Formula  Space group  System  Functional  Result  lab value
monoclinic Bi3InSn2Se8  C2/m, #12  N on the Se site (NSe), 4i site at (0.34, 0, 0.32), under the growth conditions most favorable for the defect  r2SCAN+rVV10 with HSE06 band edges  energy of formation for net charge +1 with the electron chemical potential at the VBM 3.42 eV; energy of formation for net charge 0 with the electron chemical potential at the VBM 2.89 eV; energy of formation for net charge -1 with the electron chemical potential at the VBM 2.90 eV  -
tetragonal Ti4Mn5Al  P4/mmm, #123  -  r²SCAN  aluminum electric field gradient (V_zz) -0.80 ×10²¹ V/m²; η_Q(Al) 0.00; magnitude of the Al quadrupole coupling constant 2.84 MHz; frequency of the uppermost Al NQR line 0.852 MHz  -
orthorhombic zirconium trisulphide  Cmcm, #63  N on the S site (NS), on the 8g position, fractional coordinates 0.2, 0.91, 0.25  r2SCAN+rVV10 with HSE06 band edges  charge-state transition level (1+/0) referenced to the VBM 0.14 eV; charge-state transition level (1+/0) under the CBM 1.68 eV; charge-state transition level (0/1-) referenced to the VBM 1.09 eV; charge-state transition level (0/1-) under the CBM 0.74 eV  -
Pb4SSe2Te  P4/mmm  +0.5% biaxial strain in the (001) plane  r²SCAN  relative change in the (001) interplanar spacing -0.083 %  -
U2W2C3  C2/m  -  r²SCAN  ΔE_f -0.20 eV per atom  -
monoclinic Re2MoTe6  C2/m, #12  pressurized to 6 GPa  r2SCAN+rVV10  cell parameter a 16.69 angstrom; lattice constant b 3.353 angstrom; lattice parameter c 7.787 angstrom; theoretical density 10.10 g/cc; average distance from each atom to its closest neighbor 2.641 angstrom; shortest bond length from Mo to its first coordination sphere 2.719 angstrom  -
Rb3Cu2NiCl9  P-3m1  -  r2SCAN+U  shortest Cu–Cl bond length 2.42 angstrom; shortest Ni–Cl bond length 2.42 angstrom; shortest Rb–Cl bond length 3.43 angstrom  -
Rb2Mn(SO4)2·6H2O  P21/c  -  r2SCAN+U  energy above the convex hull 0.0 meV atom⁻¹; theoretical density 2.50 g/cc  density = 2.49 g/cm³ (288 K)